DFT-r2SCAN gives Rb2ZnF5 [P4/mmm, No. 123] an average volume per atom of 18.4 Å^3/atom.